Computed values

LaB4 [P4/mbm] | MS2 | volume of the conventional unit cell: 219.8 Å³ | number of formula units Z: 4 | volume per atom: 10.99 Å³
AuAlTe2 [P3m1] | SevenNet-0 (machine-learned potential) | volume of the conventional unit cell (4 atoms): 125.0 Å³ | volume per atom: 31.24 Å³
TaTiPb2O6 [I4/m, No. 87] | PBE | volume of the conventional unit cell: 261.6 Å³ | number of formula units Z: 2
GeSi11 [P3m1] | PET-MAD-S 1.6 (machine-learned potential) | volume of the conventional unit cell: 244.8 Å³ | number of atoms in the cell: 12
Li2BaGeTe4 [I-42m] | HSE06+D3 | volume of the conventional unit cell: 475.2 Å³ | number of atoms in the cell: 16 | volume per atom: 29.70 Å³
GaAlPdBa [R3m, No. 160] | r2SCAN+SOC | volume of the conventional unit cell (hexagonal axes, Z = 3): 305.1 Å³ | volume per atom: 25.42 Å³
Tl2Cu3AsF12 [R-3m, No. 166] | r2SCAN+rVV10 | volume of the conventional unit cell (hexagonal axes): 837.0 Å³ | number of formula units Z: 3
Y3GeC [Pm-3m, No. 221] | HISS | volume of the conventional unit cell: 110.6 Å³ | number of atoms in the cell: 5 | volume per atom: 22.11 Å³